Computed values

Within r2SCAN meta-GGA, CaY4Se5 in R-3m is found to have an energy above hull of 1 meV/atom, a cohesive energy of 5.19 eV/atom, a states at Fermi level of 0.37 per eV per atom, an unenhanced Sommerfeld coefficient of 8.6 mJ/(mol K²) and a density of 5.41 g/cm³.

Zr2CO in R-3m was studied in DFT (PBEsol), where its entropy at 298.15 K equals 79.68 J/(mol K).

Within r2SCAN+U+rVV10, TlMgFe2Cl8 in P-1 is found to have an energy above hull of 81 meV/atom, a states at Fermi level of 0.75 per eV per atom, an unenhanced Sommerfeld coefficient of 21.2 mJ/(mol K²), a density of 3.51 g/cm³ and a formation energy with spin-orbit coupling of -1.305 eV/atom.

LaNi3Ge2 in P63/mmc was studied in r2SCAN meta-GGA, where its energy above hull equals 11 meV/atom, its cohesive energy equals 4.85 eV/atom, its states at Fermi level equals 0.58 per eV per atom, its unenhanced Sommerfeld coefficient equals 8.22 mJ/(mol K²) and its density equals 7.88 g/cm³.